DFT results

At the r²SCAN+rVV10 level, Cu2MgSnTe4 (I-42m) shows a net magnetic moment of 0.00 μB per formula unit.
At the r2SCAN level, BaSrS2 (R-3m) shows a magnetic moment of 0.00 μB per formula unit.
According to r2SCAN, Zr5Ir3 (P63/mcm) has a net moment of 0.00 μB/formula unit.
According to rSCAN, MnFe3 (P4/mmm) (remark: other calculations of this phase find no net moment) has a magnetic moment of 7.62 μB per formula unit.
According to r²SCAN+rVV10, Sr11Te9Cl4 (R-3m) has a net magnetic moment of 0.00 μB/formula unit.
According to LDA (VWN), Ru2Co2Ni (R3m) (remark: another spin order may be lower) has a net moment of 3.36 μB/formula unit.
At the r2SCAN level, Zn2ThGe4O12 (R-3) shows a magnetic moment per formula unit of 0.00 μB.
At the PBEsol level, Co3Ir (Immm) (remark: another spin order may be lower) shows a net magnetic moment per formula unit of 5.68 μB.
According to vdW-DF-cx, Na2Ti2As2O (I4/mmm) has a magnetic moment of 0.20 μB per formula unit.
According to r2SCAN, ZrGa2 (Cmmm) has a net moment of 0.00 μB/formula unit.
At the PBE level, Mg2CuZnO4 (Amm2) (remark: another spin order may be lower) shows a net moment of 1.00 μB per formula unit.
At the r2SCAN level, Pt2FeGa (P2_1) shows a total spin moment of 0.00 μB per formula unit.
At the PBEsol level, VSn2S3Se3 (P3m1) (remark: another spin order may be lower) shows a magnetic moment of 1.04 μB/formula unit.
According to r²SCAN+rVV10, HgAlCl4 (P-1) has a magnetic moment per formula unit of 0.00 μB.
At the r²SCAN+U+rVV10 level, K3AgCo2Cl8 (P-3m1) shows a total magnetic moment of 0.00 μB per formula unit.
According to r²SCAN+rVV10, KMg2BiSe (P2_1/c) has a total spin moment of 0.00 μB per formula unit.
At the r²SCAN+rVV10 level, KCd4V3O12 (C2/c) shows a net magnetic moment of 0.00 μB per formula unit.
According to r2SCAN, Ta3Ni4Be2Si2 (Immm) has a magnetic moment per formula unit of 0.00 μB.
At the r2SCAN level, CaCuGe (P6_3/mmc) shows a magnetic moment of 0.3 μB/formula unit.
According to HSE06, Fe7InC2 (Fm-3m) (remark: another spin order may be lower) has a net moment of 19.91 μB per formula unit.
According to r²SCAN+U+rVV10, Ba2FeO3Br (P4/nmm) has a total spin moment of 0.00 μB per formula unit.
At the r²SCAN+U level, Ni2CoTeO6 (R3) shows a total spin moment of 0.00 μB per formula unit.
According to r2SCAN, RbPdTeO6 (P312) has a net magnetic moment per formula unit of 1.00 μB.
At the r2SCAN level, NiInGe (Cmce) shows a magnetic moment per formula unit of 0.00 μB.
According to r2SCAN, Rb2InNiF6 (Fm-3m) (remark: another spin order may be lower) has a magnetic moment of 1.14 μB/formula unit.
According to B3LYP, Ti9Sn4O26 (C2/m) has a net magnetic moment of 0.00 μB/formula unit.
According to optB88-vdW+SOC, Mg2Co3Ga (R-3m) has a magnetic moment of 3.61 μB per formula unit.
At the r²SCAN+U level, BaMgCoF6 (C2/c) shows a magnetic moment of 3.00 μB/formula unit.
At the r²SCAN+U level, Cs4PuF7 (C2/m) shows a total spin moment of 5.00 μB per formula unit.
At the r²SCAN+rVV10 level, BaLu2S4 (Pnma) shows a magnetic moment of 0.00 μB/formula unit.
At the r2SCAN level, Ti4CO5 (C2/m) shows a net moment per formula unit of 0.00 μB.
According to PBE+D3(BJ), CdSn3Cu2O6 (P4mm) has a net magnetic moment of 0.23 μB/formula unit.